Formula	Space group	Theory	Remark	Result
Ba2GaSbO6	Fm-3m	HSE06	-	total magnetization 0.00 μB per formula unit
Ru<sub>3</sub>Si	#225	WC	-	net moment per formula unit 1.69 μB
Li<sub>2</sub>CaSiS<sub>4</sub>	#121	HSE06	-	total magnetic moment 0.00 μB per formula unit
TaCo<sub>3</sub>	#139	PBE	-	net magnetic moment 2.04 μB/formula unit
disodium selenide	#62	r²SCAN	-	total magnetic moment per formula unit 0.00 Bohr magnetons
SnGeO<sub>4</sub>	#65	r²SCAN	-	total magnetic moment 0.00 μB per formula unit
CCPSe	#5	r2SCAN+rVV10	-	magnetic moment 3.0 μB per formula unit
In2B3	Immm	r²SCAN	-	magnetic moment per formula unit 0.00 μB
CsPrZnTe3	Cmcm	HSE06+D3	4f moments left out	total magnetic moment 0.00 μB/formula unit
LaErCu<sub>2</sub>Si<sub>2</sub>	#164	r2SCAN+SOC	another spin order may be lower	magnetic moment per formula unit 2.93 μB
RbGdTe<sub>2</sub>	#166	PBEsol	other calculations of this phase find no net moment	total spin moment 7.0 μB per formula unit
TaPaCs₂O₆	No. 225	r²SCAN	-	net moment 0.00 μB/formula unit
In<sub>3</sub>Te<sub>2</sub>Se<sub>2</sub>	#12	r2SCAN+rVV10	-	net moment 0.00 μB/formula unit
HgNbO<sub>2</sub>	#187	r²SCAN	the magnetic order is undecided	magnetic moment per formula unit 0.2 μB
Pt<sub>5</sub>Ga<sub>2</sub>	#12	PBE	-	total spin moment 0.00 μB/formula unit
Bi<sub>16</sub>MoSb<sub>15</sub>Te<sub>47</sub>I	#8	r2SCAN+rVV10	the magnetic order is undecided	total magnetic moment 2.86 μB per formula unit
Ru<sub>2</sub>PtCoAl	#107	r²SCAN	another spin order may be lower	total magnetic moment 3.57 μB per formula unit
Mn<sub>2</sub>Fe<sub>3</sub>ZnGe<sub>2</sub>	#160	PBE	-	total magnetic moment 1.42 μB/formula unit
Mn<sub>2</sub>InC	#194	r²SCAN	-	total magnetic moment per formula unit 0.00 Bohr magnetons
NdGaN<sub>2</sub>	#122	r²SCAN	4f moments left out	magnetic moment 0.00 μB per formula unit
δ-Ni<sub>5</sub>Ga<sub>3</sub>	-	r²SCAN	-	total spin moment 0.00 μB/formula unit
Cu2Ga5O2N	Pmm2	r²SCAN	-	total magnetic moment 0.00 μB/formula unit
Cd<sub>2</sub>Sn<sub>2</sub>Sb<sub>3</sub>As	#5	r²SCAN	-	net magnetic moment 0.00 μB per formula unit
trichromium silicide	#225	LDA	-	total spin moment per formula unit 0.00 μB
copper cobalt tin sulphide	#42	PBEsol+U	-	total spin moment 0.00 μB/formula unit
SrGa<sub>6</sub>Al<sub>6</sub>O<sub>19</sub>	#186	r²SCAN	-	total magnetic moment 0.00 μB per formula unit
Ca<sub>2</sub>RuCuO<sub>6</sub>	#146	HSE06	doubtful; another spin order may be lower	total magnetic moment per formula unit 1.0 Bohr magnetons
In<sub>3</sub>Se	#166	r2SCAN+rVV10	-	magnetic moment 0.00 μB per formula unit
ReO(PO<sub>4</sub>)	#15	r²SCAN	-	total spin moment per formula unit 0.00 μB
LaY<sub>3</sub>I<sub>2</sub>O<sub>12</sub>Cl<sub>2</sub>	#18	r²SCAN	-	total spin moment 0.00 μB per formula unit
Ba<sub>6</sub>Zn<sub>6</sub>Ge<sub>6</sub>O<sub>23</sub>(O<sub>2</sub>)	#1	r²SCAN	-	total magnetization 0.00 μB per formula unit
MnCoPd2	Pmmm	PBE	another spin order may be lower	total magnetic moment per formula unit 6.43 Bohr magnetons